{"formula": "Ni3Zn5", "sg": "I4/mmm", "xc": "DFT-r2SCAN", "Drude plasma frequency [eV]": 5.18, "Fermi-surface rms average of vF [×10⁵ m/s]": 5.84, "electrical resistivity times electron MFP [×10⁻¹⁶ Ω m²]": 12.9, "plasma frequency along the direction where it is lowest [eV]": 5.13, "largest principal plasma frequency [eV]": 5.29, "resistivity × MFP along the best axis [×10⁻¹⁶ Ω m²]": 12.6}
{"formula": "ErInZn", "sg": "P63/mmc", "xc": "DFT-r2SCAN", "Drude plasma frequency [eV]": 4.22, "Fermi-surface rms average of vF [×10⁵ m/s]": 4.83, "electrical resistivity times electron MFP [×10⁻¹⁶ Ω m²]": 15.8, "plasma frequency along the direction where it is lowest [eV]": 3.49, "largest principal plasma frequency [eV]": 4.54, "resistivity × MFP along the best axis [×10⁻¹⁶ Ω m²]": 14.8}
{"formula": "Mn4Co11Ge5", "sg": "R-3m", "xc": "DFT-r2SCAN", "Drude plasma frequency [eV]": 4.70, "Fermi-surface rms average of vF [×10⁵ m/s]": 5.28, "electrical resistivity times electron MFP [×10⁻¹⁶ Ω m²]": 13.5, "plasma frequency along the direction where it is lowest [eV]": 4.31, "largest principal plasma frequency [eV]": 4.89, "resistivity × MFP along the best axis [×10⁻¹⁶ Ω m²]": 12.0}
{"formula": "Ba2Pd2Zn15", "sg": "R-3m", "xc": "DFT-r2SCAN", "Drude plasma frequency [eV]": 3.61, "Fermi-surface rms average of vF [×10⁵ m/s]": 5.35, "electrical resistivity times electron MFP [×10⁻¹⁶ Ω m²]": 21.9, "plasma frequency along the direction where it is lowest [eV]": 2.97, "largest principal plasma frequency [eV]": 4.64, "resistivity × MFP along the best axis [×10⁻¹⁶ Ω m²]": 14.4}
{"formula": "ordered Ba0.5Sr0.5Cu", "sg": "P-6m2", "xc": "r2SCAN+rVV10", "Drude plasma frequency [eV]": 2.96, "Fermi-surface rms average of vF [×10⁵ m/s]": 4.45, "electrical resistivity times electron MFP [×10⁻¹⁶ Ω m²]": 28.0, "plasma frequency along the direction where it is lowest [eV]": 2.90, "largest principal plasma frequency [eV]": 3.06, "resistivity × MFP along the best axis [×10⁻¹⁶ Ω m²]": 25.8}
{"formula": "BiMg2O4", "sg": "C2/m", "xc": "DFT-r2SCAN", "Drude plasma frequency [eV]": 1.75, "Fermi-surface rms average of vF [×10⁵ m/s]": 3.09, "electrical resistivity times electron MFP [×10⁻¹⁶ Ω m²]": 50.3, "plasma frequency along the direction where it is lowest [eV]": 0.42, "largest principal plasma frequency [eV]": 2.84, "resistivity × MFP along the best axis [×10⁻¹⁶ Ω m²]": 19.1}
{"formula": "Sr6MgCu", "sg": "Amm2", "xc": "DFT-r2SCAN", "Drude plasma frequency [eV]": 2.09, "Fermi-surface rms average of vF [×10⁵ m/s]": 2.94, "electrical resistivity times electron MFP [×10⁻¹⁶ Ω m²]": 36.4, "plasma frequency along the direction where it is lowest [eV]": 1.91, "largest principal plasma frequency [eV]": 2.34, "resistivity × MFP along the best axis [×10⁻¹⁶ Ω m²]": 29.1}
{"formula": "Ag4AuY5", "sg": "P4/mmm", "xc": "DFT-r2SCAN", "Drude plasma frequency [eV]": 4.94, "Fermi-surface rms average of vF [×10⁵ m/s]": 6.37, "electrical resistivity times electron MFP [×10⁻¹⁶ Ω m²]": 13.3, "plasma frequency along the direction where it is lowest [eV]": 4.70, "largest principal plasma frequency [eV]": 5.05, "resistivity × MFP along the best axis [×10⁻¹⁶ Ω m²]": 12.3}
{"formula": "B2Pd2Pt5", "sg": "P-1", "xc": "DFT-r2SCAN", "Drude plasma frequency [eV]": 5.34, "Fermi-surface rms average of vF [×10⁵ m/s]": 5.31, "electrical resistivity times electron MFP [×10⁻¹⁶ Ω m²]": 10.2, "plasma frequency along the direction where it is lowest [eV]": 4.92, "largest principal plasma frequency [eV]": 5.80, "resistivity × MFP along the best axis [×10⁻¹⁶ Ω m²]": 9.15}
{"formula": "Fe2Ir5Ni3", "sg": "C2/m", "xc": "DFT-r2SCAN", "Drude plasma frequency [eV]": 2.82, "Fermi-surface rms average of vF [×10⁵ m/s]": 2.31, "electrical resistivity times electron MFP [×10⁻¹⁶ Ω m²]": 15.8, "plasma frequency along the direction where it is lowest [eV]": 2.49, "largest principal plasma frequency [eV]": 3.26, "resistivity × MFP along the best axis [×10⁻¹⁶ Ω m²]": 11.8}
{"formula": "In2LaMg2Sr2", "sg": "R-3m", "xc": "DFT-r2SCAN", "Drude plasma frequency [eV]": 2.37, "Fermi-surface rms average of vF [×10⁵ m/s]": 4.40, "electrical resistivity times electron MFP [×10⁻¹⁶ Ω m²]": 40.9, "plasma frequency along the direction where it is lowest [eV]": 2.35, "largest principal plasma frequency [eV]": 2.38, "resistivity × MFP along the best axis [×10⁻¹⁶ Ω m²]": 40.8}
{"formula": "MnNi5Zn2", "sg": "I4/mmm", "xc": "DFT-r2SCAN", "Drude plasma frequency [eV]": 3.46, "Fermi-surface rms average of vF [×10⁵ m/s]": 3.13, "electrical resistivity times electron MFP [×10⁻¹⁶ Ω m²]": 14.9, "plasma frequency along the direction where it is lowest [eV]": 2.82, "largest principal plasma frequency [eV]": 3.74, "resistivity × MFP along the best axis [×10⁻¹⁶ Ω m²]": 13.3}
{"formula": "Ge2NiSc6", "sg": "P-62m", "xc": "DFT-r2SCAN", "Drude plasma frequency [eV]": 2.35, "Fermi-surface rms average of vF [×10⁵ m/s]": 2.51, "electrical resistivity times electron MFP [×10⁻¹⁶ Ω m²]": 26.1, "plasma frequency along the direction where it is lowest [eV]": 1.33, "largest principal plasma frequency [eV]": 3.60, "resistivity × MFP along the best axis [×10⁻¹⁶ Ω m²]": 12.5}
{"formula": "Cu4Mg5", "sg": "C2/m", "xc": "DFT-r2SCAN", "Drude plasma frequency [eV]": 6.87, "Fermi-surface rms average of vF [×10⁵ m/s]": 10.6, "electrical resistivity times electron MFP [×10⁻¹⁶ Ω m²]": 11.6, "plasma frequency along the direction where it is lowest [eV]": 6.50, "largest principal plasma frequency [eV]": 7.38, "resistivity × MFP along the best axis [×10⁻¹⁶ Ω m²]": 10.1}
{"formula": "AlHf6Mo", "sg": "I4/mmm", "xc": "DFT-r2SCAN", "Drude plasma frequency [eV]": 2.89, "Fermi-surface rms average of vF [×10⁵ m/s]": 2.95, "electrical resistivity times electron MFP [×10⁻¹⁶ Ω m²]": 19.1, "plasma frequency along the direction where it is lowest [eV]": 2.49, "largest principal plasma frequency [eV]": 3.08, "resistivity × MFP along the best axis [×10⁻¹⁶ Ω m²]": 16.9}
{"formula": "NiRu4V3", "sg": "I4/mmm", "xc": "DFT-r2SCAN", "Drude plasma frequency [eV]": 3.80, "Fermi-surface rms average of vF [×10⁵ m/s]": 3.15, "electrical resistivity times electron MFP [×10⁻¹⁶ Ω m²]": 13.2, "plasma frequency along the direction where it is lowest [eV]": 3.67, "largest principal plasma frequency [eV]": 3.86, "resistivity × MFP along the best axis [×10⁻¹⁶ Ω m²]": 12.6}